formula & symmetry & case & method & remark & result \\
\hline
tetragonal Ni$_{2}$Sn$_{5}$ & P4/nmm & (001)-oriented surface & the study of adsorption in HSE06+D4 (starting from r2SCAN's structures) & - & adsorption energy of H by HSE06+D4 0.45 eV \\
tetragonal Sr$_{2}$Au$_{5}$Ge & I4mm & - & r2SCAN & - & states at the Fermi level 0.26 per eV per atom \\
KCd2RhF8 & P2/m & - & r2SCAN & - & electron mass (at 3° from [10−1]) 0.90 m_e; electron mass (at 6° from [101]) 2.8 m_e; electron mass (along b) 3.8 m_e \\
hexagonal iridium monoboride & P6$_{3}$/mmc & - & r2SCAN & - & interband ε2 (3 eV) 20; interband ε2 (5 eV) 14 \\
triclinic CuAu$_{2}$PS$_{4}$ & P1 & - & r2SCAN & - & shear modulus 18.7 GPa; Young's modulus 46.6 GPa; Poisson ratio 0.25; density 6.26 g/cm³; hydrostatic bulk modulus 29.2 GPa; universal anisotropy index 1.1 \\
amorphous HfAl2O5 & - & Cr on Al's site, mean over sites & HSE06 & this method failed its lab check; a learned potential made the glass & transition level above valence band (+2/+1) 0.93 eV; transition level below conduction band (+2/+1) 4.80 eV; transition level above valence band (+1/0) 2.06 eV; transition level below conduction band (+1/0) 3.67 eV \\
orthorhombic germanium monoxide & Pca2$_{1}$ & at T = 600 K & r2SCAN+rVV10 & - & lattice thermal conductivity (a) 5.3 W/(m K); lattice thermal conductivity (b) 1.8 W/(m K); lattice thermal conductivity (c) 10 W/(m K) \\
monoclinic PuCrMgO6 & P21/c, no. 14 & - & r2SCAN shifted to the HSE06 gap & - & refractive index at long wavelengths 2.33; electronic permittivity 5.43; refractive index at 589 nm 2.52; birefringence at long wavelengths 0.342; birefringence at 589 nm 0.381; onset of direct absorption at 1 per μm 2.53 eV \\
cubic Sr$_{6}$In$_{2}$N & Fm-3m & - & r2SCAN & - & magnetic moment 0.27 μB/atom \\
tetragonal inverse spinel magnesium orthostannate & - & - & r2SCAN & - & mean phonon frequency (Mg) 336 cm-1; mean phonon frequency (Sn) 216 cm-1; mean phonon frequency (O) 460 cm-1 \\
RbZnPuF6 & Imma & - & r2SCAN & - & electron mass (along b) 34 m_e \\
orthorhombic K$_{2}$AgGeBr$_{5}$ & Cmc2$_{1}$ & - & r2SCAN+rVV10 & - & hole mass (along a) 1.3 m_e; hole mass (along c) 1.4 m_e \\
triclinic Mg$_{4}$MnN$_{4}$ & P-1 & - & r2SCAN & - & bulk over shear modulus 2.20; longitudinal sound speed 7.97 km/s; transverse sound speed 4.24 km/s; mean sound speed 4.74 km/s; Debye temperature 627 K; minimum lattice thermal conductivity 1.8 W/(m K) \\
tetragonal Dy$_{2}$CoGa$_{8}$ & P4/mmm & - & r2SCAN & metallic, and in good metals electrons carry most of the heat & bulk over shear modulus 1.62; longitudinal sound speed 4.43 km/s; transverse sound speed 2.58 km/s; mean sound speed 2.86 km/s; Debye temperature 328 K; minimum lattice thermal conductivity 0.79 W/(m K) \\
rhombohedral Ti$_{3}$Mo$_{3}$PdAl & R3 & - & PET-MAD-S 1.6 (machine-learned potential) & - & lowest optical phonon at the zone centre (negative if imaginary) 124.3 cm⁻¹ \\
Sc2Rh5Sb & Pbam & - & r2SCAN & - & quadrupole coupling size (Sb) 84.5 MHz; highest NQR line (Sb) 22.9 MHz \\
rhombohedral FeNi$_{2}$Al$_{4}$ & R-3m & - & r2SCAN & With all its spins parallel, the crystal lies 59 meV per spin above this order in r2SCAN, which is far more than in the model. So its spins don't follow the model, and none of these values can be relied on & mean spins with what they induce (Fe) 1.54 μB \\
Ga4Al3P4As3 & Imm2 & neutral Ga vacancy (site 3 of 4), 28-atom cell, from the pure elements & PBEsol & - & formation energy 3.77 eV \\
orthorhombic CaAu$_{2}$GeS$_{4}$ & I222 & - & HSE06 & - & electronic permittivity 5.82; refractive index 2.41; birefringence 0.229; reflectance below the gap 0.171; electronic polarisability 27.1 Å³ per formula unit \\
orthorhombic Sr$_{2}$Al$_{6}$O$_{11}$ & Pnnm & Cl$_{O}$, 4g (0.06, 0.3, 0), in the defect's most favourable growth limit & r2SCAN with HSE06 band edges & further charges may be stable & formation energy with Fermi level in mid gap 1.60 eV \\
monoclinic Ga$_{4}$Se$_{3}$S & Cm & - & PET-OMAD-S+D3(BJ) (machine-learned potential) & - & volume 22.2 Å³/atom \\
cubic Cu$_{6}$Zn$_{2}$N & Fm-3m & - & PET-OMat-S (machine-learned potential) & - & shear modulus (Hill average) 29.85 GPa; Young's modulus (Hill average) 83.00 GPa; elastic constant C11 158.4 GPa; elastic constant C12 110.4 GPa; elastic constant C44 34.51 GPa; Poisson's ratio (Hill average) 0.391 \\
orthorhombic Rb$_{5}$I$_{4}$Cl & Immm & - & r2SCAN+rVV10 & - & distance to the next valence band 0.00 eV \\
tetragonal SrIn$_{2}$I$_{8}$ & I422 & - & r2SCAN+rVV10 & - & formation energy -0.93 eV/atom \\
triclinic C$_{18}$H$_{14}$N$_{4}$O$_{2}$ & P-1 & - & r2SCAN+rVV10 & - & gap slope with pressure -94.5 meV/GPa; calculated gap slope with log volume 1.23 eV; calculated least direct gap slope with log volume 1.03 eV; hydrostatic bulk modulus 13.1 GPa \\
tetragonal CsMg$_{4}$Sb$_{2}$P & P4/mmm & - & AMSET (on r2SCAN's bands) & - & mobility of electrons in the photodiode 59.7 cm²/(V s); mobility of holes in the photodiode 21.9 cm²/(V s) \\
L12 Ni$_{3}$Si(111)/tetragonal LaOF(101) & - & - & r2SCAN+rVV10 & - & shortest distance across 1.70 Å; interface dipole 1.66 eV \\
BaMo3O10 & P21/c & C on O's site, site 4e at 0.37 0.12 0.11 & r2SCAN with HSE06 band edges & - & emission width at 300 K (hole capture at charge -2) 0.60 eV \\
monoclinic Na$_{2}$La(CO$_{3}$)(PO$_{4}$) & P2$_{1}$/m & - & r2SCAN & - & electron density of states mass 2.7 m_e; effective density of conduction states at 300 K 1.1e+20 per cm³; distance to the next conduction band 0.12 eV; hole mass 12 m_e; hole density of states mass 14 m_e; effective density of valence states at 300 K 1.4e+21 per cm³ \\
rhombohedral Mg$_{7}$Sn$_{2}$Bi$_{2}$ & R-3m & - & r2SCAN & - & bulk modulus 43 GPa \\
rhombohedral AgNi$_{2}$AsO$_{6}$ & R3 & AFM stacking of FM (10-11) layers & PBEsol & - & volume 10.1 Å³/atom \\
monoclinic SrP$_{2}$TeO$_{8}$ & P2$_{1}$/c & - & r2SCAN & - & volume 13.2 Å³/atom \\